First-principles data

orthorhombic HfTiCr₂Mn₂ (space group Imm2, No. 44)
functional: r2SCAN
bulk modulus B0: 90 GPa

triclinic ScV₂O₆ (space group P1̄, No. 2)
functional: HSE06, on the structure from r²SCAN+U
ε∞ (HSE06): 5.40

P3̄m1 Mg₃Sb₂(0001)/Cmce Bi₂TeO₆(010) junction
functional: r²SCAN+rVV10
work of separation: 2.38 J m-2
minimum atom–atom distance between film and substrate: 1.88 Å
dipole-induced potential shift at the interface: -2.65 eV

monoclinic HfMoO₄ (space group C2/m, No. 12)
functional: r²SCAN+U
theoretical density: 7.72 g/cc
energy relative to competing phases: 56 meV/atom